First-principles data

diffusion Monte Carlo on cohesion (with LDA's fixed nodes, against r2SCAN+rVV10) predicts that NaSi$_3$BO$_8$ in P-1 has a diffusion Monte Carlo correction to the cohesive energy of -0.06 eV atom⁻¹.